Simulation summary

HSE gives hexagonal K₂ScInO₄ (#187) ((2+2) SL) a median photon energy of the optical transitions of 10.45 eV.
AM05 predicts that cubic KNbO₃ (#221) (uniaxial strain ε = +3% along [001]) has a median photon energy of the optical transitions of 4.423 eV, a strain energy per atom of 12.21 meV atom⁻¹ and an applied uniaxial stress (σ > 0 for tension) of 9.841 GPa.
rev-vdW-DF2 gives MgSc2SnO6 (P-3m1) a median photon energy of the optical transitions of 7.246 eV.
LAK predicts that alpha-quartz SiO₂ (#154) (shear strain of +3.6% between the [112̄0] and [0001] directions) has a median photon energy of the optical transitions of 14.54 eV, a strain energy per atom of 3.074 meV atom⁻¹ and a σ_shear of 2.183 GPa.
GGA-PBEsol gives monoclinic Mg₂PbZnS₄ (#6) a median photon energy of the optical transitions of 5.112 eV.
r²SCAN predicts that orthorhombic Zn₂Hg₂SSe₂Te (#38) has a median photon energy of the optical transitions of 3.966 eV.